Computed values

tetragonal CsNa3Li12Ge4O16 in I4/m, #87, electrons in the conduction band by r²SCAN with spin–orbit coupling -> maximum power factor per unit relaxation time (PF/τ) at 300 K 2.9 ×10¹⁰ W/(m K² s), maximum power factor per unit relaxation time (PF/τ) at 600 K 8.0 ×10¹⁰ W/(m K² s), maximum power factor per unit relaxation time (PF/τ) at 900 K 15 ×10¹⁰ W/(m K² s)